1. La3Ni2Cu2Ge2Si2 (Immm): r²SCAN occupation n_5d per La atom 2.2, La 5d-band center vs. E_F (occupied states) -2.46 eV, occupation n_4f per La atom 0.2, La 4f-band center vs. E_F (occupied states) -1.59 eV, occupation n_3d per Ni atom 8.9, Ni 3d-band center vs. E_F (occupied states) -1.69 eV
2. tantalum molybdenum silicide (Ta2MoSi2) (P4/mbm): PET-OMat-S (machine-learned potential) elastic constant C44 141.8 GPa, VRH Poisson's ratio 0.269, longitudinal wave velocity of the polycrystalline aggregate 5.696 km/s, polycrystalline shear wave velocity 3.201 km/s, elastic-constant Debye temperature T_D 426.1 K
3. Ba3Zr2O7 (I4/mmm), Zr on Ba's site, site 4e at 0 0 0.19: r2SCAN with HSE06 band edges (remark: further charges may be stable) ZPL position for hole capture by a center of charge +1 4.10 eV, relaxation energy E_rel (hole capture, initial charge +1) 1.22 eV, mean phonon energy E_ph for capture of a hole by the +1 charge state 50 meV, lower bound to the Huang-Rhys S factor for hole capture at a centre in charge state +1 24.3, classical barrier for nonradiative hole capture in charge state +1 1.71 eV, E_em (radiative h⁺ capture, initial charge +1) 2.88 eV
4. UNTe (P4/nmm): HSE06 computed band gap 0.0 eV
5. BaSrNp2O6 (Cmmm): r2SCAN+U principal EFG component V_zz at the Ba site 18.0 ×10²¹ V/m², η of the EFG at Ba 0.56, size of the Ba NMR quadrupolar coupling C_Q 103 MHz, frequency of the uppermost Ba NQR line 54.1 MHz, principal EFG component V_zz at the Sr site 9.15 ×10²¹ V/m², η of the EFG at Sr 0.81
6. ordered Sr0.5Ca0.5 (P4/mmm): r²SCAN ratio of absorption cross-section to particle volume for a small sphere suspended in water at wavelengths of 400 to 700 nm 84 μm²/μm³, ratio of absorption cross-section to particle volume for a small sphere suspended in water at wavelengths of 700 to 1350 nm 6.4 μm²/μm³
7. ScVFe2 (P4/mmm): r²SCAN d ln M/d ln V 1.58, incompressibility K 94.0 GPa
8. αII-VO(PO4), Co_V, at the chemical potential limit most favorable to the defect: r2SCAN+rVV10 with HSE06 band edges formation energy at the VBM for charge state +1 2.69 eV, formation energy at the VBM for charge state 0 2.69 eV, formation energy at the VBM for charge state -1 4.10 eV, formation energy at the VBM for charge state -2 6.50 eV
9. C14 WFe2(0001) surface: r²SCAN surface formation energy 3.0 J/m2
10. lithium indium bromide (Li4InBr5) (P3m1): r2SCAN+rVV10 shifted to the HSE06 gap n(0) 1.84, optical dielectric constant 3.37, real refractive index (589 nm) 1.92, long-wavelength birefringence 0.011, Δn at 589 nm 0.025, direct absorption edge (α = 1 μm⁻¹) 2.96 eV
11. Y3ScSn2 intermetallic (Ibam): r²SCAN mean Bader charge on yttrium atoms 1.20 e, mean Bader charge on scandium atoms 1.06 e, mean Bader charge on tin atoms -2.32 e
12. Y6Ru5Au intermetallic (Immm): r²SCAN DOS(E_F) 0.51 per eV per atom
13. UPt5 intermetallic (F-43m): r²SCAN shortest Pt–Pt bond length 2.63 angstrom, closest U–Pt contact distance 3.10 angstrom
14. amorphous La2Hf2O7, interstitial Ag, mean over sites: HSE06 (remark: this method missed its lab check; a learned potential made the glass) vertical transition level (+2 → +1) relative to the valence band maximum 2.26 eV, vertical trap depth below the conduction band edge for q = +2 → +1 3.07 eV, vertical transition level (0 → +1) relative to the valence band maximum 2.70 eV, vertical trap depth below the conduction band edge for q = 0 → +1 2.63 eV
15. Zn6GaAl12 intermetallic (R-3): r²SCAN elastic constant C11 127 GPa, elastic constant C12 68.8 GPa, elastic constant C13 66.4 GPa, elastic constant C33 139 GPa, elastic constant C44 34.7 GPa, elastic constant C14 1.1 GPa
16. gallium selenide (GaSe2) (P1), under uniaxial strain of +2.4% in the [100] direction: LDA computed band gap 0.5 eV